Computed values

When Ca3Ge2Si2 in Immm is calculated with r²SCAN, the reflectance dip wavelength is 620 nm and the R at the reflectance dip is 28 %. We ran r²SCAN on Fe2PtAl in F-43m and found that its reflectance dip wavelength is 460 nm and its R at the reflectance dip is 46 %.